Task: estimate the PBEsol result for ordered Ta0.2Nb0.8N in Cm.
Answer: cell volume V (20 atoms) 212.9 Å³

Task: estimate the EAM (force field) result for TiWAl2 in Pmmm.
Answer: cell volume V 69.64 Å³ and number of atoms in the cell 4

Q: What does rSCAN give for K2LiRhF6 in Fm-3m?
A: The cell volume V is 517.4 Å³, the number of atoms in the cell is 40 and the volume per atom is 12.93 Å³.

Q: What does r²SCAN give for WP in P-6m2?
A: The cell volume V (Z = 1) is 29.00 Å³.

Q: What does r²SCAN give for GeRuO3 in Cmc21?
A: The cell volume V (140 atoms) is 1408 Å³.

Task: estimate the LDA result for ordered Ge0.25Si0.75O2 in P2/m.
Answer: cell volume V 97.55 Å³ and number of atoms in the cell 12

Task: estimate the PET-MAD-S 1.6 (machine-learned potential) result for IrPTe in Pca21.
Answer: cell volume V 224.6 Å³, number of formula units Z 4 and volume per atom 18.72 Å³

Q: What does r2SCAN+rVV10 give for NpSe2 in Immm?
A: The cell volume V is 302.3 Å³ and the number of atoms in the cell is 12.

Task: estimate the PET-OMat-S (machine-learned potential) result for CoTe2 in Pnnm.
Answer: cell volume V 131.9 Å³ and number of formula units Z 2

Task: estimate the PET-MAD-S 1.6 (machine-learned potential) result for Ag2F in P-3m1.
Answer: cell volume V (3 atoms) 44.51 Å³

Task: estimate the r2SCAN+U+rVV10 result for orthorhombic CuGeO3 in Pmma.
Answer: cell volume V (Z = 2) 116.4 Å³

Task: estimate the HSE06 result for ordered Sc1.5Al0.5N in P63/mmc.
Answer: cell volume V 173.5 Å³, number of atoms in the cell 12 and volume per atom 14.46 Å³

Task: estimate the HSE06 result for BiMg2InO6 in R3.
Answer: cell volume V (hexagonal axes, 30 atoms) 350.4 Å³

Task: estimate the r²SCAN result for AlNb3O6 in R-3.
Answer: cell volume V (hexagonal axes, Z = 6) 753.6 Å³

Q: What does HSE12s give for Sr2TiRuO6 in P4/mmm (remark: doubtful: a missing or small moment may come from starting with too little spin, or none)?
A: The cell volume V is 116.8 Å³, the number of formula units Z is 1 and the volume per atom is 11.68 Å³.

Task: estimate the PBEsol result for MgZr2N3Br in P4/mmm.
Answer: cell volume V (7 atoms) 98.86 Å³ and volume per atom 14.12 Å³